Simulation summary

FeCoHoCl7 in C2/m; r2SCAN+U+rVV10; density 3.63 g/cm³; energy above competing phases 20 meV/atom
SnMgK2S4 in I-4; r2SCAN+rVV10; nearest neighbours (Sn–S) 2.40 Å; nearest neighbours (Mg–S) 2.43 Å; nearest neighbours (K–S) 3.06 Å
C5H9LuN2O8 in C222_1; r2SCAN+rVV10 shifted to the HSE06 gap; refractive index at long wavelengths 1.60; electronic permittivity 2.57; refractive index at 589 nm 1.62; birefringence at long wavelengths 0.058; birefringence at 589 nm 0.059; Abbe number 52
Fe2IrPt in P4/mmm; r2SCAN; states at Fermi level with spin-orbit coupling 0.54 per eV per atom; cohesive energy with spin-orbit coupling 5.46 eV/atom
InSbSe3 in Cmc2_1; r2SCAN+rVV10; field gradient Vzz (In) 6.27 ×10²¹ V/m²; field gradient's asymmetry (In) 0.25; quadrupole coupling size (In) 117 MHz; highest NQR line (In) 19.4 MHz; field gradient Vzz (Sb) -4.99 ×10²¹ V/m²; field gradient's asymmetry (Sb) 0.32
Ac2MgGa7 in P-4m2; r2SCAN; electrons per atom (filled shells, Ga 4p) 2.2; band centre from the Fermi level (filled shells, Ga 4p) -3.56 eV
NiCoLa2 in R3m; r2SCAN+rVV10; states at the Fermi level 0.91 per eV per atom
Ti2MnSr3O9 in P4/mmm; r2SCAN; largest atomic moment 2.41 μB; magnetisation 0.00 T; lead of parallel spins over the best other order -62 meV per magnetic atom
UNa2K2S4 in C2/m; r2SCAN+rVV10; electron effective mass 5.80 m_e
chalcopyrite GaInP2, Mn_Ga defect, at the chemical potential limit most favorable to the defect; r2SCAN with HSE06 band edges (remark: further charges may be stable); formation energy with Fermi level at valence band top (charge -1) 1.48 eV; formation energy with Fermi level at valence band top (charge -2) 4.17 eV
Fe3Pd in Immm; revTPSS; formation energy 0.05 eV/atom
BiAgBaS3 in P2_1/m; LDA (remark: doubtful); hole mass (harmonic mean over directions) 1.424 m_e
amorphous Al2O3, Sn_Al defect; HSE06 (remark: this method failed its lab check; a learned potential made the glass); standard deviation over sites of the transition level above valence band (+1/0) 0.42 eV; standard deviation over sites of the transition level above valence band (0/-1) 0.31 eV; standard deviation over sites of the transition level above valence band (+1/-1) 0.26 eV
Pd3Se4 in Fd-3m; r2SCAN; phonon energy below which half of the resistivity at 77 K lies 10 meV
InZn2Zr2 in Cmmm; r2SCAN (remark: metallic, and in good metals electrons carry most of the heat); electronic thermal conductivity by Wiedemann Franz at 300 K 20 W/(m K); bulk over shear modulus 1.67; longitudinal sound speed 5.12 km/s; transverse sound speed 2.95 km/s; mean sound speed 3.28 km/s; Debye temperature 367 K; minimum lattice thermal conductivity 0.87 W/(m K)
Mo3P in I-42m; r2SCAN+rVV10; magnetic moment 0.00 μB/atom
GaAlFe4La4 in C2; HSE06 (remark: doubtful); volume 23.7 Å³/atom
Sc3S4 in Cmmm; PBEsol; density of states within about 0.4 eV of the Fermi level 0.268 states/eV per atom
In3AgTi12 in P4/mmm, Pb_In defect (site 2 of 2), site fraction 1/6; SOGGA11; density of states within about 0.4 eV of the Fermi level 1.401 states/eV per atom
Cu2CdO4 in I41/amd; r2SCAN; nearest neighbours (Cu–O) 1.83 Å; nearest neighbours (Cd–O) 2.18 Å
rutile SnO2 in P42/mnm, In on Sn's site, in the growth that favours it most; r2SCAN with HSE06 band edges (remark: further charges may be stable); formation energy with Fermi level in mid gap 1.54 eV
aluminum thiophosphate in P-42c; r2SCAN+rVV10 shifted to the HSE06 gap; refractive index at 589 nm (across c) 2.20; refractive index at 589 nm (along c) 2.15
SrCr2Se4O12 in P2/m; r2SCAN+U; nearest neighbours (Se–O) 1.68 Å; nearest neighbours (Cr–O) 1.97 Å; nearest neighbours (Sr–O) 2.62 Å
TaNb2WS8 in R3m, Br substituting for S (site 5 of 8), 1 in 24; HSE06+D3(BJ); density of states within about 0.4 eV of the Fermi level 0.411 states/eV per atom